Crystal  Symmetry  Case  Method  Remark  Result  experiment
C6H8N2O2Te  P21/c  -  rVV10  -  heat of formation -0.15 eV per atom  -
dolomite-type CaSn(BO3)2  -  missing B atom (VB), defect formation energy minimized over growth conditions  r2SCAN with HSE06 band edges  further charges may be stable  formation energy in the +3 charge state with the Fermi level at the valence band maximum 1.18 eV; formation energy in the +2 charge state with the Fermi level at the valence band maximum 1.21 eV; formation energy in the +1 charge state with the Fermi level at the valence band maximum 2.21 eV; formation energy in the 0 charge state with the Fermi level at the valence band maximum 4.90 eV; formation energy in the -1 charge state with the Fermi level at the valence band maximum 7.54 eV; formation energy in the -2 charge state with the Fermi level at the valence band maximum 10.92 eV  -
Ba4PdPtCl2  P2/m  -  r2SCAN+rVV10  -  computed band gap Eg 0.00 eV  -
NpAsS  P4/nmm  +1.5% equibiaxial strain in (001)  PBEsol  -  lattice parameter a 3.854 Å; c 7.888 Å; mass per unit volume 9.752 g cm⁻³; nearest-neighbor distance averaged over all atoms 2.725 Å; shortest S–neighbor distance in the first coordination shell 2.724 Å; longest S bond length in the first coordination shell 2.774 Å  unstrained NpAsS (ZrSiS type, P4/nmm): a = 3.883, c = 8.344 Å
Au2Al2Se3Te  C2  -  r2SCAN  -  computed band gap Eg 1.45 eV  -
pyrite-type silicon diphosphide  -  holes  HSE06 + spin-orbit coupling  -  thermoelectric power (TEP) at room temperature with doping of 1e+18 per cubic centimetre 16 uV/K; thermoelectric power (TEP) at room temperature with doping of 1e+19 per cubic centimetre 16 uV/K; thermoelectric power (TEP) at room temperature with doping of 1e+20 per cubic centimetre 16 uV/K; thermoelectric power (TEP) at room temperature with doping of 1e+21 per cubic centimetre 15 uV/K  -
NiAu2GeO4  P2/m  -  r2SCAN+U  -  elastic tensor component C44 27.2 GPa; elastic tensor component C55 29.3 GPa; elastic tensor component C66 82.5 GPa; elastic tensor component C15 -2.3 GPa; elastic tensor component C25 -1.7 GPa; elastic tensor component C35 -7.0 GPa  -
Mn2AuSe4  C2/m  -  r2SCAN  -  volume per atom 24.3 A^3/atom  -